Computed values

| Compound | Space group | System | Functional | Coefficient of the T-linear term in the electronic heat capacity [mJ/(mol K²)] |
|---|---|---|---|---|
| RuPt2Al3 | P4/mmm | - | PBEsol+DMFT | 3.342 |
| Cs2MoBr6 | P-3m1 | - | PBEsol+DMFT | 126.99 |
| FeIr6Cu | P4/mmm | - | PBEsol+DMFT | 29.936 |
| Ir5Ni7 | P3m1 | - | PBEsol+DMFT | 60.41 |
| ordered Mo0.5W0.5RuCo2 | Amm2 | - | PBEsol+DMFT | 11.592 |
| PdNi2In | P4/mmm | - | PBEsol+DMFT | 26.424 |
| NbPd | P4/nmm | - | PBEsol+DMFT | 4.452 |
| CuAgBrCl3 | P1 | - | PBEsol+DMFT | 4.968 |
| WMo2Si6 | Fmmm | - | PBEsol+DMFT | 1.530 |
| Ca2VO4 | I4/mmm | - | PBEsol+DMFT | 28.392 |
| TaRh2B4 | Immm | -1.5% uniaxial strain along [001] | PBEsol+DMFT | 3.969 |
| vanadium monosulfide (VS) | Pnma | -0.8% uniaxial strain along [100] | PBEsol+DMFT | 7.406 |
| Nb2GaP | R-3m | - | PBEsol+DMFT | 6.964 |
| TaRh2 | C2/m | - | PBEsol+DMFT | 8.238 |
| ordered Hf0.5Ti0.5TaO4 | P2/m | at 5 GPa | PBEsol+DMFT | 23.268 |
| Sr2CaNi9 | R3m | - | PBEsol+DMFT | 86.21 |